CoPaON (P4/mmm)
functional: r2SCAN
abs(CQ) for O: 3.21 MHz
highest nuclear quadrupole resonance frequency of oxygen: 0.962 MHz
electric field gradient Vzz at N: 4.94 ×10²¹ V/m²
ηQ(N): 0.00
abs(CQ) for N: 2.44 MHz
highest nuclear quadrupole resonance frequency of nitrogen: 1.83 MHz

tetragonal HfTiCu2Ge4 (P4mm)
functional: r2SCAN
abs(CQ) for Ti: 6.93 MHz
highest nuclear quadrupole resonance frequency of titanium: 1.48 MHz
electric field gradient Vzz at Cu: 1.13 ×10²¹ V/m²
ηQ(Cu): 0.67
abs(CQ) for Cu: 5.99 MHz
highest nuclear quadrupole resonance frequency of copper: 3.21 MHz

tetragonal ScZrAl2 (P4/mmm)
functional: r2SCAN
abs(CQ) for Zr: 14.6 MHz
highest nuclear quadrupole resonance frequency of zirconium: 4.37 MHz
electric field gradient Vzz at Al: -2.55 ×10²¹ V/m²
ηQ(Al): 0.00
abs(CQ) for Al: 9.03 MHz
highest nuclear quadrupole resonance frequency of aluminum: 2.71 MHz

triclinic C16H17BrClNO2 (P-1)
functional: r2SCAN+rVV10
abs(CQ) for Br: 535 MHz
highest nuclear quadrupole resonance frequency of bromine: 268 MHz
electric field gradient Vzz at Cl: 35.3 ×10²¹ V/m²
ηQ(Cl): 0.06
abs(CQ) for Cl: 69.6 MHz
highest nuclear quadrupole resonance frequency of chlorine: 34.8 MHz

orthorhombic MgIrIn (Pmmm)
functional: r2SCAN
abs(CQ) for In: 580 MHz
highest nuclear quadrupole resonance frequency of indium: 92.0 MHz

tetragonal CaCeO2Te (I4mm)
functional: r2SCAN
abs(CQ) for O: 0.928 MHz
highest nuclear quadrupole resonance frequency of oxygen: 0.277 MHz
electric field gradient Vzz at Te: -6.13 ×10²¹ V/m²
ηQ(Te): 0.00

tetragonal Li2BaI4 (I-42d)
functional: r2SCAN+rVV10
abs(CQ) for Ba: 32.1 MHz
highest nuclear quadrupole resonance frequency of barium: 16.1 MHz
electric field gradient Vzz at I: 11.8 ×10²¹ V/m²
ηQ(I): 0.60
abs(CQ) for I: 196 MHz
highest nuclear quadrupole resonance frequency of iodine: 55.4 MHz

rhombohedral LaRuIr2Ga4 (R-3m)
functional: r2SCAN
abs(CQ) for Ru: 36.6 MHz
highest nuclear quadrupole resonance frequency of ruthenium: 11.0 MHz

monoclinic CeIn2GaBr6 (P21/c)
functional: r2SCAN+U
abs(CQ) for Ga: 3.51 MHz
highest nuclear quadrupole resonance frequency of gallium: 1.80 MHz

orthorhombic CuInZrSeS2 (Cmcm)
functional: r2SCAN
abs(CQ) for In: 54.8 MHz
highest nuclear quadrupole resonance frequency of indium: 8.53 MHz
electric field gradient Vzz at Zr: 4.05 ×10²¹ V/m²
ηQ(Zr): 0.02
abs(CQ) for Zr: 17.2 MHz
highest nuclear quadrupole resonance frequency of zirconium: 5.17 MHz

tetragonal Hf2NiPdCu2In2 (P-4m2)
functional: r2SCAN
abs(CQ) for Ni: 0.333 MHz
highest nuclear quadrupole resonance frequency of nickel: 0.167 MHz
electric field gradient Vzz at Pd: -0.18 ×10²¹ V/m²
ηQ(Pd): 0.00
abs(CQ) for Pd: 2.81 MHz
highest nuclear quadrupole resonance frequency of palladium: 0.843 MHz

orthorhombic Ca5In2Ga2 (Cmce)
functional: r2SCAN
abs(CQ) for Ga: 36.7 MHz
highest nuclear quadrupole resonance frequency of gallium: 18.5 MHz

tetragonal Sr2Cu4InGa3 (P-4m2)
functional: r2SCAN
abs(CQ) for In: 150 MHz
highest nuclear quadrupole resonance frequency of indium: 25.0 MHz

orthorhombic Y4SnCBi (Cmcm)
functional: r2SCAN
abs(CQ) for Bi: 177 MHz
highest nuclear quadrupole resonance frequency of bismuth: 29.5 MHz

NiPdTe3 (Pm)
functional: r2SCAN
abs(CQ) for Pd: 19.9 MHz
highest nuclear quadrupole resonance frequency of palladium: 5.58 MHz

trigonal LiMnPuO6 (P-31c)
functional: r2SCAN+U
abs(CQ) for Mn: 2.98 MHz
highest nuclear quadrupole resonance frequency of manganese: 0.894 MHz
electric field gradient Vzz at O: -6.79 ×10²¹ V/m²
ηQ(O): 0.64
abs(CQ) for O: 4.20 MHz
highest nuclear quadrupole resonance frequency of oxygen: 1.18 MHz

tetragonal KInGe (P4/nmm)
functional: r2SCAN
abs(CQ) for In: 99.9 MHz
highest nuclear quadrupole resonance frequency of indium: 16.7 MHz
electric field gradient Vzz at Ge: -3.45 ×10²¹ V/m²
ηQ(Ge): 0.00
abs(CQ) for Ge: 16.3 MHz
highest nuclear quadrupole resonance frequency of germanium: 2.72 MHz

tetragonal Zr3Ni2Ru (P4/mmm)
functional: r2SCAN
abs(CQ) for Ru: 4.58 MHz
highest nuclear quadrupole resonance frequency of ruthenium: 1.37 MHz

CoAl2Se4 (R-3m)
functional: r2SCAN+rVV10
abs(CQ) for Al: 8.15 MHz
highest nuclear quadrupole resonance frequency of aluminum: 2.45 MHz

tetragonal TiV2Pd9 (P4/mmm)
functional: r2SCAN
abs(CQ) for V: 0.286 MHz
highest nuclear quadrupole resonance frequency of vanadium: 0.061 MHz

monoclinic K2ZrSe2S (C2/c)
functional: r2SCAN+rVV10
abs(CQ) for S: 3.54 MHz
highest nuclear quadrupole resonance frequency of sulfur: 1.97 MHz

tetragonal Sc2TiZnO (P4/mmm)
functional: r2SCAN
abs(CQ) for Ti: 23.4 MHz
highest nuclear quadrupole resonance frequency of titanium: 5.01 MHz
electric field gradient Vzz at Zn: -0.34 ×10²¹ V/m²
ηQ(Zn): 0.00
abs(CQ) for Zn: 0.997 MHz
highest nuclear quadrupole resonance frequency of zinc: 0.299 MHz

tetragonal CaPt2GaAl (I-4m2)
functional: r2SCAN
abs(CQ) for Al: 1.82 MHz
highest nuclear quadrupole resonance frequency of aluminum: 0.546 MHz

orthorhombic SrLaCuSe3 (Pnma)
functional: r2SCAN+rVV10
abs(CQ) for La: 31.7 MHz
highest nuclear quadrupole resonance frequency of lanthanum: 6.75 MHz
electric field gradient Vzz at Cu: 0.88 ×10²¹ V/m²
ηQ(Cu): 0.50
abs(CQ) for Cu: 4.68 MHz
highest nuclear quadrupole resonance frequency of copper: 2.43 MHz

orthorhombic Ti2I5Br (Amm2)
functional: r2SCAN+U+rVV10
abs(CQ) for Br: 125 MHz
highest nuclear quadrupole resonance frequency of bromine: 63.5 MHz

orthorhombic Gd2LuSbO7 (Imma)
functional: r2SCAN
abs(CQ) for Sb: 136 MHz
highest nuclear quadrupole resonance frequency of antimony: 39.5 MHz

tetragonal CaTi2Pt2 (I4/mmm)
functional: r2SCAN
abs(CQ) for Ti: 20.1 MHz
highest nuclear quadrupole resonance frequency of titanium: 4.31 MHz

hexagonal Hf3Ir2Ga3 (P-62m)
functional: r2SCAN
abs(CQ) for Ga: 28.1 MHz
highest nuclear quadrupole resonance frequency of gallium: 14.0 MHz

ThZn3Ga (I4mm)
functional: r2SCAN
abs(CQ) for Ga: 9.14 MHz
highest nuclear quadrupole resonance frequency of gallium: 4.57 MHz

rhombohedral NaRu(CO3)2 (R-3)
functional: r2SCAN
abs(CQ) for O: 7.75 MHz
highest nuclear quadrupole resonance frequency of oxygen: 2.09 MHz

PdAuZn (I4mm)
functional: r2SCAN
abs(CQ) for Zn: 1.50 MHz
highest nuclear quadrupole resonance frequency of zinc: 0.450 MHz

tetragonal CaLa2SnN (P4/mmm)
functional: r2SCAN+rVV10
abs(CQ) for N: 1.22 MHz
highest nuclear quadrupole resonance frequency of nitrogen: 0.914 MHz